DFT results

## orthorhombic NaLa4CoO8 in Cmmm
PBE+U results
unit-cell volume (Z = 2): 390.3 Å³

## tetragonal ZrNi2Si2 in I4/mmm
MACE-MPA-0 (machine-learned potential) results
volume of the unit cell (Z = 2): 137.5 Å³
volume per atom: 13.75 Å³

## Cu2ZnGeS4 in Ama2
PBEsol results
cell volume V (32 atoms): 592.2 Å³

## orthorhombic RhPt2Cu in Cmmm
r2SCAN results
unit-cell volume (8 atoms): 112.3 Å³
volume per atom: 14.04 Å³

## Heusler Ni2NbGa in Fm-3m
PBE results
unit cell volume (Z = 4): 214.7 Å³

## tetragonal SrZrO3 (strontium zirconium trioxide) in P4mm
SevenNet-0 (machine-learned potential) results
volume of the conventional unit cell (5 atoms): 74.52 Å³
volume per atom: 14.90 Å³

## hexagonal MgYCu2 in P63/mmc
MACE-MPA-0 (machine-learned potential) results
volume of the conventional unit cell: 152.2 Å³
number of atoms in the cell: 8

## monoclinic In3Al2GaP2As4 in C2
PBE results
cell volume: 609.4 Å³
number of formula units Z: 2